crystal	method	result
GdB6 on Ga2AsP(110)	r2SCAN	interface energy 1.17 J/m²
Ti2InN MAX phase	r2SCAN	mean on site force constant (Ti) 210 N/m; mean on site force constant (In) 116 N/m; mean on site force constant (N) 231 N/m